Computed values

K$_2$Mg(H$_2$P$_2$O$_7$)$_2$·2H$_2$O (P-1) | r2SCAN | potassium electric field gradient (V$_{zz}$): -1.92 ×10²¹ V/m² | η$_Q$(K): 0.53 | size of the K NMR quadrupolar coupling C$_Q$: 2.80 MHz | maximum potassium nuclear quadrupole resonance (NQR) frequency: 1.47 MHz | magnesium electric field gradient (V$_{zz}$): -0.25 ×10²¹ V/m² | η$_Q$(Mg): 0.92
Ca$_3$Y$_3$MgTe$_8$ (R-3m) | r²SCAN+rVV10 | calcium electric field gradient (V$_{zz}$): 0.62 ×10²¹ V/m² | η$_Q$(Ca): 0.24 | size of the Ca NMR quadrupolar coupling C$_Q$: 0.607 MHz | maximum calcium nuclear quadrupole resonance (NQR) frequency: 0.129 MHz | yttrium electric field gradient (V$_{zz}$): 2.18 ×10²¹ V/m² | η$_Q$(Y): 0.01
Ti$_2$Ir$_2$Cu$_2$GaAl (P-4m2) | r2SCAN | copper electric field gradient (V$_{zz}$): -0.27 ×10²¹ V/m² | size of the Cu NMR quadrupolar coupling C$_Q$: 1.44 MHz | maximum copper nuclear quadrupole resonance (NQR) frequency: 0.723 MHz | gallium electric field gradient (V$_{zz}$): 0.27 ×10²¹ V/m² | η$_Q$(Ga): 0.00
KNiAsO$_4$·H$_2$O (Pmn2$_1$) | r²SCAN+U | arsenic electric field gradient (V$_{zz}$): -5.69 ×10²¹ V/m² | η$_Q$(As): 0.86 | size of the As NMR quadrupolar coupling C$_Q$: 42.8 MHz | maximum arsenic nuclear quadrupole resonance (NQR) frequency: 23.9 MHz
TlPbPS$_4$ (Pnma) | r²SCAN+rVV10 | thallium electric field gradient (V$_{zz}$): 5.01 ×10²¹ V/m² | η$_Q$(Tl): 0.53 | lead electric field gradient (V$_{zz}$): 17.9 ×10²¹ V/m² | η$_Q$(Pb): 0.45 | phosphorus electric field gradient (V$_{zz}$): 0.44 ×10²¹ V/m² | η$_Q$(P): 0.25
SrPtCuAs$_2$ (P4/nmm) | r2SCAN | strontium electric field gradient (V$_{zz}$): 2.14 ×10²¹ V/m² | η$_Q$(Sr): 0.00 | size of the Sr NMR quadrupolar coupling C$_Q$: 15.8 MHz | maximum strontium nuclear quadrupole resonance (NQR) frequency: 2.63 MHz | copper electric field gradient (V$_{zz}$): 0.09 ×10²¹ V/m² | η$_Q$(Cu): 0.00
ZrCo$_4$Pt (F-43m) | r2SCAN | zirconium electric field gradient (V$_{zz}$): 0.00 ×10²¹ V/m² | cobalt electric field gradient (V$_{zz}$): -3.85 ×10²¹ V/m² | η$_Q$(Co): 0.00 | size of the Co NMR quadrupolar coupling C$_Q$: 39.1 MHz | maximum cobalt nuclear quadrupole resonance (NQR) frequency: 8.39 MHz | platinum electric field gradient (V$_{zz}$): 0.00 ×10²¹ V/m²
Li3NdBi2 (P-3m1) | r2SCAN | bismuth electric field gradient (V$_{zz}$): 2.70 ×10²¹ V/m² | η$_Q$(Bi): 0.00 | size of the Bi NMR quadrupolar coupling C$_Q$: 27.6 MHz | maximum bismuth nuclear quadrupole resonance (NQR) frequency: 4.59 MHz
Tm2CuB4O10 (P2_1/c) | r²SCAN+U | copper electric field gradient (V$_{zz}$): -17.6 ×10²¹ V/m² | η$_Q$(Cu): 0.48 | size of the Cu NMR quadrupolar coupling C$_Q$: 93.4 MHz | maximum copper nuclear quadrupole resonance (NQR) frequency: 48.5 MHz
TaCu$_3$Zn$_2$ (P4/mmm) | r2SCAN | tantalum electric field gradient (V$_{zz}$): 14.6 ×10²¹ V/m² | η$_Q$(Ta): 0.00 | size of the Ta NMR quadrupolar coupling C$_Q$: 1120 MHz | maximum tantalum nuclear quadrupole resonance (NQR) frequency: 240 MHz | zinc electric field gradient (V$_{zz}$): -0.48 ×10²¹ V/m² | η$_Q$(Zn): 0.00
CaTiTeO$_6$ (P-31c) | r2SCAN | calcium electric field gradient (V$_{zz}$): -0.71 ×10²¹ V/m² | η$_Q$(Ca): 0.00 | size of the Ca NMR quadrupolar coupling C$_Q$: 0.701 MHz | maximum calcium nuclear quadrupole resonance (NQR) frequency: 0.150 MHz | titanium electric field gradient (V$_{zz}$): 2.17 ×10²¹ V/m² | η$_Q$(Ti): 0.00
ScTa$_4$S$_8$ (P6$_3$/mmc) | r2SCAN | scandium electric field gradient (V$_{zz}$): -3.56 ×10²¹ V/m² | η$_Q$(Sc): 0.00 | size of the Sc NMR quadrupolar coupling C$_Q$: 18.9 MHz | maximum scandium nuclear quadrupole resonance (NQR) frequency: 4.06 MHz
Sc$_2$GeTe (P6$_3$/mmc) | r2SCAN | scandium electric field gradient (V$_{zz}$): -0.20 ×10²¹ V/m² | η$_Q$(Sc): 0.00 | size of the Sc NMR quadrupolar coupling C$_Q$: 1.06 MHz | maximum scandium nuclear quadrupole resonance (NQR) frequency: 0.227 MHz | germanium electric field gradient (V$_{zz}$): 1.28 ×10²¹ V/m² | η$_Q$(Ge): 0.00
Ta$_3$CoAl$_2$N (Fd-3m) | r2SCAN | tantalum electric field gradient (V$_{zz}$): -9.82 ×10²¹ V/m² | η$_Q$(Ta): 0.99 | size of the Ta NMR quadrupolar coupling C$_Q$: 753 MHz | maximum tantalum nuclear quadrupole resonance (NQR) frequency: 144 MHz | cobalt electric field gradient (V$_{zz}$): -4.65 ×10²¹ V/m² | η$_Q$(Co): 0.03
Ca$_3$Pt$_4$Zn$_4$ (Immm) | r2SCAN | zinc electric field gradient (V$_{zz}$): -1.79 ×10²¹ V/m² | η$_Q$(Zn): 0.26 | size of the Zn NMR quadrupolar coupling C$_Q$: 5.29 MHz | maximum zinc nuclear quadrupole resonance (NQR) frequency: 1.57 MHz
CuGa (C2/m) | r2SCAN | copper electric field gradient (V$_{zz}$): -2.23 ×10²¹ V/m² | η$_Q$(Cu): 0.82 | size of the Cu NMR quadrupolar coupling C$_Q$: 11.9 MHz | maximum copper nuclear quadrupole resonance (NQR) frequency: 6.56 MHz | gallium electric field gradient (V$_{zz}$): 5.43 ×10²¹ V/m² | η$_Q$(Ga): 0.49